Computed values

According to OFR2, ordered Zr0.5Ti0.5CoSi in Imma has a volume per atom of 13.9 Å^3/atom.

According to r2SCAN meta-GGA, SrCuGe in P-6m2 has a volume per atom of 23.3 Å^3/atom.

At the PET-OMat-S (machine-learned potential) level, CoNiCuAl2 in P3m1 shows a volume per atom of 13.3 Å^3/atom.

According to r2SCAN meta-GGA, RbKZnSn in P21/m (+3.6% biaxial strain in the (001) plane) has a volume per atom of 38.4 Å^3/atom.

According to r2SCAN meta-GGA, Sc2CoIr in P4/mmm has a volume per atom of 16.1 Å^3/atom.

At the r2SCAN meta-GGA level, ScMg4Zn5 in P4/mmm shows a volume per atom of 17.5 Å^3/atom.

At the r2SCAN+rVV10 level, TiSnTe4 in P3m1 (-0.75% biaxial strain in the (0001) plane) shows a volume per atom of 30.4 Å^3/atom.

At the r2SCAN meta-GGA level, SrAu5Zn2 in Immm shows a volume per atom of 20.1 Å^3/atom.